Calculated properties

According to r²SCAN, ScNb5C6 (C2/m, monoclinic) has a C44 of 230 GPa, a C55 of 229 GPa, a C66 of 207 GPa, a C15 of -33.0 GPa, a C25 of 34.3 GPa and a C35 of 0.2 GPa. According to r²SCAN, TiCo4Ga (F-43m, cubic) has a V_zz at the Ti nucleus of 0.00 ×10²¹ V/m², a V_zz at the Co nucleus of -5.67 ×10²¹ V/m², a (V_xx − V_yy)/V_zz at the Co site of 0.00, a magnitude of C_Q(Co) of 57.5 MHz, a highest zero-field quadrupole resonance frequency of the Co nuclei of 12.3 MHz and a V_zz at the Ga nucleus of 0.00 ×10²¹ V/m². According to HSE, BaMgF4 (Cmc2_1, orthorhombic) has an enthalpy of formation of -3.87 eV per atom. According to HSE, C5H4CuNS (C2/c, monoclinic) has a theoretical electronic band gap of 2.79 eV. According to HSE06 + SOC, conduction electrons in ordered ZnSe0.8S0.2 (R3m, rhombohedral) has a Seebeck coefficient at 900 K and a carrier concentration of 1e+18 cm⁻³ of -398 μV/K, a Seebeck coefficient at 900 K and a carrier concentration of 1e+19 cm⁻³ of -209 μV/K and a Seebeck coefficient at 900 K and a carrier concentration of 1e+20 cm⁻³ of -68 μV/K. At the r2SCANh level, Li3Ta3OSeSF12 (P4/n, tetragonal) shows an atomic volume of 16.0 A^3/atom. According to HSE, titanium incorporated on the niobium sublattice (Ti_Nb) in KNaLaNbO5 (P4/nmm, tetragonal) (remark: further charges may be stable) has a (+/0) level relative to the valence band maximum of 1.26 eV, a (+/0) level's depth below the conduction band minimum of 3.81 eV, a (0/-) level relative to the valence band maximum of 1.28 eV and a (0/-) level's depth below the conduction band minimum of 3.79 eV. According to HSE, the (001) surface of NiCu3 (Pmmn) (17.2 Å film) (remark: doubtful: it includes the strain energy of another functional's geometry) has a surface energy γ of 1.44 J m-2.